crystal & space group & system & functional & result \\
\hline
AlB2-type vanadium diboride & - & - & LDA & electronic density of states near the Fermi level (within about 0.4 eV) 0.384 states/eV per atom \\
SrTe2 & Pa-3 & (001) surface, 11.9 Å film & HSE06@PBE & calculated band gap 2.25 eV \\